First-principles data

orthorhombic SnZnCuHf in #47; r2SCAN; field gradient Vzz (Hf): -8.76 ×10²¹ V/m²; field gradient's asymmetry (Hf): 0.46; quadrupole coupling size (Hf): 714 MHz; highest NQR line (Hf): 150 MHz; field gradient Vzz (Cu): 2.55 ×10²¹ V/m²; field gradient's asymmetry (Cu): 0.38
hexagonal Pt$_{2}$Zr$_{6}$P in #189; r2SCAN; field gradient Vzz (P): -1.97 ×10²¹ V/m²; field gradient's asymmetry (P): 0.00
orthorhombic NiRaH$_{4}$ in #63; r2SCAN; field gradient Vzz (Ra): 14.9 ×10²¹ V/m²; field gradient's asymmetry (Ra): 0.31; field gradient Vzz (Ni): 12.8 ×10²¹ V/m²; field gradient's asymmetry (Ni): 0.67; quadrupole coupling size (Ni): 50.3 MHz; highest NQR line (Ni): 27.0 MHz
olivine-type Ca$_{2}$GeO$_{4}$; r2SCAN; field gradient Vzz (Ge): -4.07 ×10²¹ V/m²; field gradient's asymmetry (Ge): 0.71; quadrupole coupling size (Ge): 19.3 MHz; highest NQR line (Ge): 3.08 MHz
rhombohedral RhGeTe$_{3}$ in #148; r2SCAN+rVV10; field gradient Vzz (Rh): 0.53 ×10²¹ V/m²; field gradient's asymmetry (Rh): 0.00; field gradient Vzz (Ge): -7.21 ×10²¹ V/m²; field gradient's asymmetry (Ge): 0.00; quadrupole coupling size (Ge): 34.2 MHz; highest NQR line (Ge): 5.70 MHz
MgZr5P6 in C2/m; r2SCAN; field gradient Vzz (Mg): -0.06 ×10²¹ V/m²; field gradient's asymmetry (Mg): 0.09; quadrupole coupling size (Mg): 0.268 MHz; highest NQR line (Mg): 0.080 MHz
rhombohedral ZrSc$_{2}$S in #160; r2SCAN; field gradient Vzz (Zr): 7.14 ×10²¹ V/m²; field gradient's asymmetry (Zr): 0.00; quadrupole coupling size (Zr): 30.4 MHz; highest NQR line (Zr): 9.11 MHz; field gradient Vzz (S): 1.67 ×10²¹ V/m²; field gradient's asymmetry (S): 0.00
orthorhombic AgRbCsCl$_{4}$ in #63; r2SCAN+rVV10; field gradient Vzz (Cs): -0.21 ×10²¹ V/m²; field gradient's asymmetry (Cs): 0.04; quadrupole coupling size (Cs): 0.017 MHz; highest NQR line (Cs): 0.004 MHz; field gradient Vzz (Rb): -0.45 ×10²¹ V/m²; field gradient's asymmetry (Rb): 0.04
tetragonal Ga$_{5}$CoZr in #123; r2SCAN; field gradient Vzz (Zr): -2.55 ×10²¹ V/m²; field gradient's asymmetry (Zr): 0.00; quadrupole coupling size (Zr): 10.9 MHz; highest NQR line (Zr): 3.26 MHz; field gradient Vzz (Co): 0.40 ×10²¹ V/m²; field gradient's asymmetry (Co): 0.00
CsRbBe2As2 in Cm; r2SCAN+rVV10; field gradient Vzz (Cs): 6.32 ×10²¹ V/m²; field gradient's asymmetry (Cs): 0.12; quadrupole coupling size (Cs): 0.524 MHz; highest NQR line (Cs): 0.112 MHz; field gradient Vzz (Rb): 2.80 ×10²¹ V/m²; field gradient's asymmetry (Rb): 0.17
Sr2CaGa in P4/mmm; r2SCAN; field gradient Vzz (Sr): 0.46 ×10²¹ V/m²; field gradient's asymmetry (Sr): 0.00; quadrupole coupling size (Sr): 3.42 MHz; highest NQR line (Sr): 0.571 MHz; field gradient Vzz (Ca): 0.48 ×10²¹ V/m²; field gradient's asymmetry (Ca): 0.00
monoclinic Zn$_{2}$Mg$_{2}$Sr in #12; r2SCAN; field gradient Vzz (Sr): 5.13 ×10²¹ V/m²; field gradient's asymmetry (Sr): 0.93; quadrupole coupling size (Sr): 37.8 MHz; highest NQR line (Sr): 5.84 MHz; field gradient Vzz (Mg): -1.38 ×10²¹ V/m²; field gradient's asymmetry (Mg): 0.17